TlCu2SnF8 (space group P-1, No. 2)
functional: r2SCAN+U
orbital-resolved DOS at E_F for Tl 6s (eV⁻¹ per Tl atom): 0.015
orbital-resolved DOS at E_F for Tl 6p (eV⁻¹ per Tl atom): 0.033
orbital-resolved DOS at E_F for Cu 3d (eV⁻¹ per Cu atom): 1.79
orbital-resolved DOS at E_F for Sn 5s (eV⁻¹ per Sn atom): 0.039
orbital-resolved DOS at E_F for Sn 5p (eV⁻¹ per Sn atom): 0.010
orbital-resolved DOS at E_F for F 2p (eV⁻¹ per F atom): 0.081